Calculations on monoclinic AlNiLa$_{4}$ (P2$_{1}$/m) with r2SCAN yield a plasma frequency of 2.24 eV, a rms Fermi velocity of 2.42 ×10⁵ m/s, a resistivity times mean free path of 25.9 ×10⁻¹⁶ Ω m², a lowest plasma frequency of 1.85 eV, a highest plasma frequency of 2.52 eV and a resistivity times mean free path along best axis of 21.6 ×10⁻¹⁶ Ω m².
With r2SCAN, we obtain for hexagonal LaSi$_{10}$ (P6$_{3}$/mmc) a plasma frequency of 5.06 eV, a rms Fermi velocity of 7.31 ×10⁵ m/s, a resistivity times mean free path of 14.9 ×10⁻¹⁶ Ω m², a lowest plasma frequency of 3.89 eV, a highest plasma frequency of 6.83 eV and a resistivity times mean free path along best axis of 8.86 ×10⁻¹⁶ Ω m².
Calculations on orthorhombic NbCoTe$_{5}$ (Cmcm) with r²SCAN+rVV10 yield a plasma frequency of 2.84 eV, a rms Fermi velocity of 4.35 ×10⁵ m/s, a resistivity times mean free path of 27.6 ×10⁻¹⁶ Ω m², a lowest plasma frequency of 1.94 eV, a highest plasma frequency of 3.92 eV and a resistivity times mean free path along best axis of 15.5 ×10⁻¹⁶ Ω m².
With r2SCAN, we obtain for tetragonal PdFe (P4/nmm) a plasma frequency of 6.12 eV, a rms Fermi velocity of 5.77 ×10⁵ m/s, a resistivity times mean free path of 10.5 ×10⁻¹⁶ Ω m², a lowest plasma frequency of 5.33 eV, a highest plasma frequency of 6.48 eV and a resistivity times mean free path along best axis of 9.14 ×10⁻¹⁶ Ω m².